Computed values

Task: estimate the DFT (r2SCAN) result for Ca5Au12Al2 in C2/m.
Answer: cell volume per atom 21 A^3/atom

Task: estimate the DFT (r2SCAN) result for a random alloy of Cu2Zn0.75Fe0.25SnS4 in I-42m.
Answer: cell volume per atom 20 A^3/atom

Q: What does r2SCAN+rVV10 give for a random alloy of Bi0.467Sb1.533Te3 in R-3m?
A: The cell volume per atom is 33 A^3/atom.

Task: estimate the DFT (r2SCAN) result for Ga2AlN3 in I-4m2 (-2.25% equibiaxial strain in (110)).
Answer: cell volume per atom 11 A^3/atom